First-principles data

Calculations on BAl4PSb4 (R3m) with MACE-MPA-0 (machine-learned potential) yield an elastic tensor component C44 of 24.55 GPa, an isotropic Poisson ratio (VRH) of 0.318, a Vickers hardness H_V from an empirical formula of 3.933 GPa, a longitudinal wave velocity of the polycrystalline aggregate of 4.851 km s⁻¹, a transverse wave speed c_T in a polycrystalline solid of 2.507 km s⁻¹ and a Θ_D (elastic) of 283.9 K. With DFT (r2SCAN), we obtain for gold gallium telluride (AuGaTe₂) (I4̄2d, No. 122) an elastic tensor component C44 of 28.23 GPa, an isotropic Poisson ratio (VRH) of 0.325, a longitudinal wave velocity of the polycrystalline aggregate of 3.383 km s⁻¹, a transverse wave speed c_T in a polycrystalline solid of 1.721 km s⁻¹ and a Θ_D (elastic) of 184.8 K. With PET-MAD-S 1.6+D3(BJ) (machine-learned potential), we obtain for ordered Cd₀.₆Hg₀.₄Te (R3m, No. 160) an elastic tensor component C44 of 8.50 GPa, an isotropic Poisson ratio (VRH) of 0.386, a longitudinal wave velocity of the polycrystalline aggregate of 2.856 km s⁻¹, a transverse wave speed c_T in a polycrystalline solid of 1.231 km s⁻¹ and a Θ_D (elastic) of 127.0 K. With Stillinger-Weber (force field), we obtain for ordered Hg₀.₂Zn₀.₈S₀.₂Se₀.₈ (R3m, No. 160) an elastic tensor component C44 of 25.15 GPa, an isotropic Poisson ratio (VRH) of 0.323, a longitudinal wave velocity of the polycrystalline aggregate of 4.163 km s⁻¹, a transverse wave speed c_T in a polycrystalline solid of 2.131 km s⁻¹ and a Θ_D (elastic) of 249.2 K.